First-principles data

Formula, Space group, Functional, λ at the reflectance dip [nm], Minimum reflectance of the dip [%]
tetragonal Zn2AuIr, No. 123, r2SCAN, 740, 60
MgPdCuGe, F-43m, r2SCAN, 710, 28
hexagonal Al2RuHf6, No. 189, r2SCAN, 580, 46
monoclinic In4Au3, No. 12, r2SCAN, 610, 70
tetragonal PtVHf2N, No. 123, r2SCAN, 550, 47
Sc2RhPd5, Pbam, r2SCAN, 680, 45
Mg2Ir3PtSi4, P-4m2, r2SCAN, 550, 53
tetragonal Ir2Ta2Sr, No. 139, r2SCAN, 510, 39